DFT results

MS1 predicts that trigonal CaBaLi2Sb2 (space group P-3m1) has a volume of the conventional unit cell of 169.4 Å³ and a number of formula units Z of 1.
HISS predicts that orthorhombic Ru2W3Ta (space group Cmm2) has a cell volume V (Z = 2) of 183.2 Å³.
LDA predicts that orthorhombic Pb6SSe3Te2 (space group Pmm2) has a volume of the unit cell (Z = 1) of 339.9 Å³.
r2SCAN gives tetragonal Sn2ZnLa (space group P4/nmm) a unit cell volume (Z = 2) of 208.0 Å³.
PBE predicts that orthorhombic Ti3HfSi4 (space group Pmmm) has a unit-cell volume of 122.9 Å³, a number of formula units Z of 1 and a volume per atom of 15.36 Å³.
PBE gives orthorhombic Ni3CrGe2 (space group Pnma) a volume of the conventional unit cell of 305.8 Å³ and a number of atoms in the cell of 24.
r2SCAN predicts that triclinic Al17AgCa7Se32 (space group P1) has a volume of the unit cell (57 atoms) of 1468 Å³ and a volume per atom of 25.76 Å³.
PBEsol gives orthorhombic MoZrN2 (space group Pmm2) a volume of the unit cell of 43.34 Å³, a number of formula units Z of 1 and a volume per atom of 10.84 Å³.
PBEsol+D3(BJ) gives cubic SrF2 (space group Fm-3m) a unit cell volume of 187.7 Å³ and a number of atoms in the cell of 12.
vdW-DF-C09 predicts that Ba2ZrGeO6 (space group P4/mmm) has a cell volume V (10 atoms) of 133.8 Å³ and a volume per atom of 13.38 Å³.
r2SCAN predicts that monoclinic Zr32ZnTe31 (space group Cm) has a cell volume of 3156 Å³ and a number of atoms in the cell of 128.
r2SCAN predicts that Sr2Ge3O8 (space group P63mc) has a unit-cell volume (26 atoms) of 341.4 Å³.